MoTe2(0001) (P63/mmc) with a MgO(100) (Fm-3m) overlayer
functional: r²SCAN+rVV10 with HSE06 band edges
valence offset (film less substrate): -1.24 eV
conduction offset (film less substrate): 4.24 eV

MgO(100) (Fm-3m) with a WSe2(0001) (P63/mmc) overlayer
functional: r²SCAN+rVV10 with HSE06 band edges
valence offset (film less substrate): 0.944 eV
conduction offset (film less substrate): -4.33 eV

Bi2O2Se(103) (I4/mmm) with a NaBr(110) (Fm-3m) overlayer
functional: r²SCAN+rVV10 with HSE06 band edges
valence offset (film less substrate): -1.27 eV

GeSb2Te4(0001) (R-3m) with a Cu2SiS3(010) (Cc) overlayer
functional: r²SCAN+rVV10 with HSE06 band edges
valence offset (film less substrate): -0.761 eV
conduction offset (film less substrate): 1.52 eV

Fm-3m PbSe(111) on P63mc MgTe(10-10)
functional: r²SCAN+rVV10 with HSE06 band edges
valence offset (film less substrate): 1.04 eV
conduction offset (film less substrate): -1.76 eV

AlInAs2(100) (P-4m2) [zincblende (110)] with an AlGaAs2(100) (P-4m2) [zincblende (110)] overlayer
functional: r²SCAN+rVV10 with HSE06 band edges
remark: not checked against measurements
valence offset (film less substrate): -0.14 eV
conduction offset (film less substrate): 0.22 eV

Al2O3(0001) (R-3c) with a Sc2O2S(0001) (P63/mmc) overlayer
functional: r²SCAN+rVV10 with HSE06 band edges
valence offset (film less substrate): 0.88 eV
conduction offset (film less substrate): -4.08 eV

P63mc CuI(11-20) on Ia-3 Lu2O3(100)
functional: r²SCAN+rVV10 with HSE06 band edges
valence offset (film less substrate): 1.77 eV
conduction offset (film less substrate): -1.35 eV

P4/nmm PrOI(001) on P63/mmc LaSeF(10-10)
functional: r²SCAN+rVV10 with HSE06 band edges
remark: 4f levels left out
valence offset (film less substrate): -0.82 eV
conduction offset (film less substrate): 1.06 eV

P4/nmm LaOF(101) on P-3m1 CaZn2P2(0001)
functional: r²SCAN+rVV10 with HSE06 band edges
valence offset (film less substrate): -3.33 eV
conduction offset (film less substrate): 1.56 eV

MgAl2O4(111) (Fd-3m) with a MgB9N(0001) (R-3m) overlayer
functional: r²SCAN+rVV10 with HSE06 band edges
valence offset (film less substrate): 3.44 eV
conduction offset (film less substrate): -1.48 eV

SrZrO3(100) (Pm-3m) with a PbS(100) (Fm-3m) overlayer, lattice match 3
functional: r²SCAN+rVV10 with HSE06 band edges
valence offset (film less substrate): 2.30 eV
conduction offset (film less substrate): -2.10 eV

PbSe(111) (Fm-3m) with a BaF2(111) (Fm-3m) overlayer
functional: r²SCAN+rVV10 with HSE06 band edges
valence offset (film less substrate): -5.15 eV
conduction offset (film less substrate): 3.37 eV

KMnF3(110) (Pm-3m) with a GaSb(110) (F-43m) overlayer, lattice match 2
functional: r²SCAN+rVV10 with HSE06 band edges
valence offset (film less substrate): 3.06 eV
conduction offset (film less substrate): -1.40 eV

MgO(100) (Fm-3m) with a Cu2O(110) (Pn-3m) overlayer
functional: r²SCAN+rVV10 with HSE06 band edges
valence offset (film less substrate): 1.78 eV
conduction offset (film less substrate): -2.96 eV

P21/c Ba2Bi2O5(10-1) on P63/mmc BN(0001)
functional: r²SCAN+rVV10 with HSE06 band edges
valence offset (film less substrate): 1.91 eV
conduction offset (film less substrate): -0.882 eV

Sc2O3(100) (Ia-3) with a Rb2PtCl6(100) (Fm-3m) overlayer
functional: r²SCAN+rVV10 with HSE06 band edges
valence offset (film less substrate): -1.26 eV
conduction offset (film less substrate): -3.93 eV

ZrO2(111) (Fm-3m) with an As2Te3(001) (C2/m) overlayer
functional: r²SCAN+rVV10 with HSE06 band edges
valence offset (film less substrate): 3.14 eV
conduction offset (film less substrate): -1.19 eV

Sb2S3(101) (Pnma) with a Sr3BiN(110) (Pm-3m) overlayer
functional: r²SCAN+rVV10 with HSE06 band edges
valence offset (film less substrate): 1.69 eV
conduction offset (film less substrate): 0.63 eV

CaHCl(001) (P4/nmm) with a ScAlN2(010) (Pmc21) [wurtzite (10-10)] overlayer
functional: r²SCAN+rVV10 with HSE06 band edges
valence offset (film less substrate): 2.81 eV
conduction offset (film less substrate): 2.10 eV

SnNb2O6(100) (C2/c) with a TiO2(101) (I41/amd) overlayer
functional: r²SCAN+rVV10 with HSE06 band edges
valence offset (film less substrate): -2.72 eV
conduction offset (film less substrate): -1.61 eV

KCl(100) (Fm-3m) with an OsAl2(001) (I4/mmm) overlayer
functional: r²SCAN+rVV10 with HSE06 band edges
valence offset (film less substrate): 4.97 eV
conduction offset (film less substrate): -0.588 eV

AlSb(100) (F-43m) with a LiF(100) (Fm-3m) overlayer
functional: r²SCAN+rVV10 with HSE06 band edges
valence offset (film less substrate): -6.67 eV
conduction offset (film less substrate): 3.62 eV

Si(110) (Fd-3m) with a Lu2WO6(001) (P2/c) overlayer
functional: r²SCAN+rVV10 with HSE06 band edges
valence offset (film less substrate): -3.75 eV
conduction offset (film less substrate): -0.12 eV

I4/mmm PbF4(001) on R-3 CaSnF6(11-20)
functional: r²SCAN+rVV10 with HSE06 band edges
valence offset (film less substrate): -0.277 eV
conduction offset (film less substrate): -4.49 eV

P-4m2 Ga2AsP(100) [zincblende (110)] on Pnma Bi2S3(100)
functional: r²SCAN+rVV10 with HSE06 band edges
valence offset (film less substrate): 1.34 eV

ZrO2(110) (Fm-3m) with a NiWO4(120) (P2/c) overlayer
functional: r²SCAN+rVV10 with HSE06 band edges
valence offset (film less substrate): 0.18 eV
conduction offset (film less substrate): -0.93 eV

P63/m Ba4Ta2O9(0001) on Immm CsO(011)
functional: r²SCAN+rVV10 with HSE06 band edges
valence offset (film less substrate): -1.16 eV
conduction offset (film less substrate): 1.21 eV

GaP(110) (F-43m) with an AlAs(110) (F-43m) overlayer
functional: r²SCAN+rVV10 with HSE06 band edges
valence offset (film less substrate): 0.0258 eV
conduction offset (film less substrate): -0.207 eV

BaMg2Sb2(0001) (P-3m1) with a Cu2HgSiSe4(110) (Pmn21) overlayer
functional: r²SCAN+rVV10 with HSE06 band edges
valence offset (film less substrate): -0.541 eV
conduction offset (film less substrate): -0.667 eV

P63/mmc YSF(0001) on P63/mmc MoTe2(0001)
functional: r²SCAN+rVV10 with HSE06 band edges
valence offset (film less substrate): -1.41 eV
conduction offset (film less substrate): 0.915 eV

Ga2O3(100) (C2/m) with a PbF4(001) (I4/mmm) overlayer
functional: r²SCAN+rVV10 with HSE06 band edges
valence offset (film less substrate): -2.84 eV
conduction offset (film less substrate): -3.25 eV